Calculations on tetragonal RhSn4 in I4_1/acd with DFT-r2SCAN yield a net moment of 0.00 μB per formula unit.
With HSEsol, we obtain for tetragonal CuP3 in I-42d a net moment of 0.00 μB per formula unit.
With r2SCAN+rVV10, we obtain for monoclinic BiIrTe in P2_1/c a net moment of 0.00 μB per formula unit.
With PBE0, we obtain for monoclinic K2Cr3Hf4Si3O24 in C2 a net moment of 0.00 μB per formula unit.